Computed values

Within r2SCAN, trigonal In₆PtSr₂ in P3̄m1 is found to have a unit cell volume (9 atoms) of 235.2 Å³.